1. rock salt magnesium sulphide, hole transport: PBEsol on HSE06 bands + SOC (remark: The power factor isn't converged with the carriers' mesh of wavevectors) 300 K drift mobility 17 cm²/(V s), weighted mobility μ_w at room temperature 54 cm²/(V s), diffusion constant at room temperature 0.44 cm²/s, carrier momentum relaxation time τ_m at room temperature 11 fs, acoustic-phonon resistivity share ρ_ac/ρ to the nearest 5% 15, transport effective mass at room temperature 1.2 m_0